Calculated properties

filled skutterudite CeFe4P12 (Im-3, cubic) by vdW-DF-cx => unit cell volume (Z = 2) 463.1 Å³, volume per atom 13.62 Å³
MoCr2Pd9 (P4/mmm, tetragonal) by r2SCAN => cell volume 178.3 Å³, number of formula units Z 1
YGaN2 (P-3m1, trigonal) by SevenNet-l3i5 (machine-learned potential) => volume of the conventional unit cell (12 atoms) 147.3 Å³
BaGe5 (Imma, orthorhombic) by r2SCAN+rVV10 => unit cell volume (24 atoms) 559.4 Å³
Ba4Cd (P-1) by r2SCAN => cell volume (Z = 1) 269.0 Å³
K3AgSe2O8 (P-3m1, trigonal) by PET-OMat-S (machine-learned potential) => unit-cell volume (14 atoms) 242.0 Å³
Tl2BaMoCl8 (P2/m) by r2SCAN+U+rVV10 => volume of the unit cell 359.4 Å³, number of atoms in the cell 12
Mo3Pt2NiSi3 (P3m1, trigonal) by PET-OMat-S (machine-learned potential) => unit cell volume (9 atoms) 148.3 Å³, volume per atom 16.48 Å³